According to HSE06+SOC, CB electrons in WMoSe4 (space group P-6m2, No. 187) has a highest power factor normalised by the relaxation time at 300 K of 22 ×10¹⁰ W/(m K² s), a highest power factor normalised by the relaxation time at 600 K of 59 ×10¹⁰ W/(m K² s) and a highest power factor normalised by the relaxation time at 900 K of 87 ×10¹⁰ W/(m K² s).